DFT results

## Rb2ThTeO6 in Fm-3m
r2SCAN results
rubidium electric field gradient (Vzz): 0.00 ×10²¹ V/m²
thorium electric field gradient (Vzz): 0.00 ×10²¹ V/m²
tellurium electric field gradient (Vzz): 0.00 ×10²¹ V/m²
oxygen electric field gradient (Vzz): 11.2 ×10²¹ V/m²
oxygen electric field gradient (EFG) asymmetry parameter: 0.00
O NQCC (absolute value): 6.96 MHz

## VRh4Zn2Sn in P4/mmm
r2SCAN results
mean net atomic charge of V from Bader analysis: 1.25 e
mean net atomic charge of Rh from Bader analysis: -0.72 e
mean net atomic charge of Zn from Bader analysis: 0.43 e
mean net atomic charge of Sn from Bader analysis: 0.78 e

## FrGeCl₃ in R3m, No. 160
r2SCAN+rVV10 results
1D u_rms(Fr) at 298 K: 0.186 Å
1D u_rms(Ge) at 298 K: 0.136 Å
1D u_rms(Cl) at 298 K: 0.190 Å

## Rh₂Zn₂Al₇ in C2/m, No. 12
r2SCAN results
real part of the dielectric function at 633 nm: 0.83
imaginary relative permittivity (2nk) at 633 nm: 31

## Hg3Sb2At2 in P-1
r2SCAN+rVV10 results
6p orbital population per At atom (occupied states): 5.5
centroid of the occupied At 6p PDOS (E_VBM = 0): -2.38 eV

## CoNi₃ in R3̄m, No. 166
EAM (force field) results
lowest q = 0 optical phonon frequency ν_opt (minus sign if imaginary): 99.79 cm⁻¹

## ferroelectric SrBi₂Nb₂O₉
r2SCAN+rVV10 results
D_calc: 7.29 g/cm³
signed distance to the hull of all other phases (positive above): -23 meV per atom
cohesive energy (E_coh): 5.86 eV/atom
observed: density = 7.275 g/cm³ (from XRD lattice parameters)

## TiPtAl₂ in P4/mmm, No. 123
PBEsol results
atomic volume: 14.8 Å^3/atom